According to r²SCAN, orthorhombic Pd8In2As (space group Immm) has a mean Bader basin volume V_Bader of Pd of 16.9 Å³, a mean Bader basin volume V_Bader of In of 14.9 Å³ and a mean Bader basin volume V_Bader of As of 14.0 Å³.
According to r²SCAN+U+rVV10, CdMnH2F8 (space group C2/m) has a mean Bader basin volume V_Bader of Cd of 15.1 Å³, a mean Bader basin volume V_Bader of Mn of 6.2 Å³, a mean Bader basin volume V_Bader of H of 0.9 Å³ and a mean Bader basin volume V_Bader of F of 14.4 Å³.
According to r²SCAN, orthorhombic YTaPd2Sn2 (space group Pmn2_1) has a mean Bader basin volume V_Bader of Y of 15.7 Å³, a mean Bader basin volume V_Bader of Ta of 17.2 Å³, a mean Bader basin volume V_Bader of Pd of 23.1 Å³ and a mean Bader basin volume V_Bader of Sn of 25.7 Å³.
At the r²SCAN level, tetragonal LaYPt (space group P4/nmm) shows a mean Bader basin volume V_Bader of La of 28.3 Å³, a mean Bader basin volume V_Bader of Y of 16.7 Å³ and a mean Bader basin volume V_Bader of Pt of 38.9 Å³.
At the r²SCAN+U level, SrCr3Ti4O12 (space group Im-3) shows a mean Bader basin volume V_Bader of Sr of 13.9 Å³, a mean Bader basin volume V_Bader of Cr of 10.4 Å³, a mean Bader basin volume V_Bader of Ti of 6.8 Å³ and a mean Bader basin volume V_Bader of O of 11.6 Å³.
According to r²SCAN, SrZn2Ga (space group Amm2) has a mean Bader basin volume V_Bader of Sr of 20.6 Å³, a mean Bader basin volume V_Bader of Zn of 20.6 Å³ and a mean Bader basin volume V_Bader of Ga of 25.2 Å³.
According to r²SCAN, LiCaAlH6 (space group P-31c) has a mean Bader basin volume V_Bader of Li of 3.3 Å³, a mean Bader basin volume V_Bader of Ca of 14.2 Å³, a mean Bader basin volume V_Bader of Al of 4.4 Å³ and a mean Bader basin volume V_Bader of H of 11.8 Å³.
According to r²SCAN, monoclinic RbCeO(AsO4) (space group C2/c) has a mean Bader basin volume V_Bader of Rb of 25.2 Å³, a mean Bader basin volume V_Bader of Ce of 16.4 Å³, a mean Bader basin volume V_Bader of As of 8.1 Å³ and a mean Bader basin volume V_Bader of O of 17.4 Å³.
At the r²SCAN level, monoclinic Ti3Ni7As4 (space group C2/m) shows a mean Bader basin volume V_Bader of Ti of 10.2 Å³, a mean Bader basin volume V_Bader of Ni of 11.8 Å³ and a mean Bader basin volume V_Bader of As of 17.0 Å³.
According to r²SCAN, triclinic KPr(SO4)2 (space group P-1) has a mean Bader basin volume V_Bader of K of 18.2 Å³, a mean Bader basin volume V_Bader of Pr of 17.0 Å³, a mean Bader basin volume V_Bader of S of 3.4 Å³ and a mean Bader basin volume V_Bader of O of 14.8 Å³.
According to r²SCAN+U, monoclinic Li4MnRhO6 (space group C2) has a mean Bader basin volume V_Bader of Li of 2.9 Å³, a mean Bader basin volume V_Bader of Mn of 6.6 Å³, a mean Bader basin volume V_Bader of Rh of 10.7 Å³ and a mean Bader basin volume V_Bader of O of 12.4 Å³.
At the r²SCAN+rVV10 level, β-K2Hg3Ge2S8 shows a mean Bader basin volume V_Bader of K of 20.6 Å³, a mean Bader basin volume V_Bader of Hg of 24.6 Å³, a mean Bader basin volume V_Bader of Ge of 12.6 Å³ and a mean Bader basin volume V_Bader of S of 29.9 Å³.
According to r²SCAN, Gd5AgS8 (space group I-4) has a mean Bader basin volume V_Bader of Ag of 18.6 Å³, a mean Bader basin volume V_Bader of Gd of 16.2 Å³ and a mean Bader basin volume V_Bader of S of 24.7 Å³.
At the r²SCAN level, orthorhombic Bi4Ti3O12 (space group Aea2) shows a mean Bader basin volume V_Bader of Bi of 18.4 Å³, a mean Bader basin volume V_Bader of Ti of 7.0 Å³ and a mean Bader basin volume V_Bader of O of 12.9 Å³.
At the r²SCAN+U level, Tl2Pu2Br7 (space group Cmmm) shows a mean Bader basin volume V_Bader of Tl of 35.2 Å³, a mean Bader basin volume V_Bader of Pu of 23.4 Å³ and a mean Bader basin volume V_Bader of Br of 38.2 Å³.
At the r²SCAN level, tetragonal Fe4Ir2GaSi (space group P-4m2) shows a mean Bader basin volume V_Bader of Fe of 10.4 Å³, a mean Bader basin volume V_Bader of Ir of 18.8 Å³, a mean Bader basin volume V_Bader of Ga of 11.1 Å³ and a mean Bader basin volume V_Bader of Si of 10.4 Å³.
According to r²SCAN, MoCrIr6 (space group P-6m2) has a mean Bader basin volume V_Bader of Mo of 11.4 Å³, a mean Bader basin volume V_Bader of Cr of 8.9 Å³ and a mean Bader basin volume V_Bader of Ir of 15.4 Å³.
At the r²SCAN+rVV10 level, rhombohedral Ta2Mo2O11 (space group R-3m) shows a mean Bader basin volume V_Bader of Ta of 9.1 Å³, a mean Bader basin volume V_Bader of Mo of 10.9 Å³ and a mean Bader basin volume V_Bader of O of 16.8 Å³.
At the r²SCAN level, orthorhombic Ca5Zr3F22 (space group P2_12_12) shows a mean Bader basin volume V_Bader of Ca of 11.5 Å³, a mean Bader basin volume V_Bader of Zr of 9.2 Å³ and a mean Bader basin volume V_Bader of F of 12.7 Å³.
According to r²SCAN, tetragonal CrMnGa (space group I4mm) has a mean Bader basin volume V_Bader of Cr of 12.8 Å³, a mean Bader basin volume V_Bader of Mn of 13.5 Å³ and a mean Bader basin volume V_Bader of Ga of 16.6 Å³.
At the r²SCAN level, Ti5CoAs2 (space group I4/mcm) shows a mean Bader basin volume V_Bader of Ti of 11.5 Å³, a mean Bader basin volume V_Bader of Co of 17.9 Å³ and a mean Bader basin volume V_Bader of As of 23.2 Å³.
According to r²SCAN, tetragonal Hf5VSi4 (space group P4/m) has a mean Bader basin volume V_Bader of Hf of 15.3 Å³, a mean Bader basin volume V_Bader of V of 14.6 Å³ and a mean Bader basin volume V_Bader of Si of 20.4 Å³.
According to r²SCAN, Zr4Ni (space group C2/m) has a mean Bader basin volume V_Bader of Zr of 20.4 Å³ and a mean Bader basin volume V_Bader of Ni of 20.6 Å³.
At the r²SCAN level, LaMg7Zn5 (space group Imm2) shows a mean Bader basin volume V_Bader of La of 26.9 Å³, a mean Bader basin volume V_Bader of Mg of 9.0 Å³ and a mean Bader basin volume V_Bader of Zn of 30.9 Å³.